Computed values

Li17Ag3Sn6 (P31m); DFT (r2SCAN); CIE L*: 71; redness (a*): 3; CIE 1976 b* coordinate: -2; C* (CIELAB color): 4
Hf2Pt6C (Fm-3m); PET-OMat-S (machine-learned potential) (remark: doubtful: the cell is unstable against strain in DFT); elastic stiffness coefficient c11: 293.0 GPa; elastic stiffness coefficient c12: 178.0 GPa; elastic stiffness coefficient c44: -52.81 GPa
Cu2ZnSnS4 (I-42m), Mn substituting for Cu, 1 in 8; DFT (LDA) (remark: doubtful: the moment doesn't fit the electron count, so bands are partly filled on this k-mesh); net magnetic moment of the simulation cell (spin only): 4.47 μ_B; maximum local spin moment: 4.248 μ_B
Li₃LaBi₂S₆ (C2/m); DFT (r2SCAN); electron effective mass m_n* (density of states): 1.5 m₀; effective density of states in the conduction band at room temperature: 4.4e+19 per cm³; energy distance from the lowest conduction band to the next: 0.40 eV; hole effective mass: 0.60 m₀; valence band DOS mass: 0.77 m₀; effective DOS N_v (T = 300 K): 1.7e+19 per cm³
YBS3 (P21/c), at 300 K; DFT (r2SCAN); median mean free path of heat-carrying phonons: 28 nm; median speed of heat-carrying phonons: 2.9 km s⁻¹; median heat-carrier lifetime: 8.9 ps
C-terminated tungsten carbide-type WC (0001)–Sn (100) interface; r2SCAN+rVV10; work of separation (WoS): 2.98 J m-2; work of adhesion (capped at twice the metal surface energy): 1.19 J m-2; wetting angle: 0 degrees; equilibrium interface separation d_eq: 1.81 Å
Al₀.₈₇₅Ga₀.₁₂₅As₀.₆₈₇₅P₀.₃₁₂₅/InₓGa₁₋ₓP (x = 0.375) heterostructure, strained to GaAs (110); HSE06 with spin–orbit coupling; conduction band discontinuity ΔE_c (positive if higher in the second layer): 0.100 eV; valence band discontinuity ΔE_v (positive if higher in the first layer): -0.146 eV; calculated bandgap of the first layer: 1.982 eV; calculated bandgap of the second layer: 1.935 eV
Ce₂NpZrN₆ (P2₁/c); DFT (r2SCAN); ΔE_f: -1.56 eV atom⁻¹
LuDyO₃ (Ia-3), chemically disordered alloy; DFT (r2SCAN); ΔE_f: -3.88 eV atom⁻¹
NbMnNi₆ (P4/mmm); DFT (r2SCAN); ε_2 at 0.5 eV excluding the intraband (Drude) term: 25; ε_2 at 0.75 eV excluding the intraband (Drude) term: 43; ε_2 at 1 eV excluding the intraband (Drude) term: 53; ε_2 at 1.25 eV excluding the intraband (Drude) term: 63; ε_2 at 1.5 eV excluding the intraband (Drude) term: 48; ε_2 at 2 eV excluding the intraband (Drude) term: 34
TlPuV₂O₈ (C2/m); DFT (r2SCAN); spontaneous magnetization: 0.16 T
Hf₅ZrAl₃ (P6₃/mcm); DFT (r2SCAN); DOS at E_F with SOC: 0.80 per eV per atom; spin-orbit-corrected cohesive energy E_coh: 5.49 eV atom⁻¹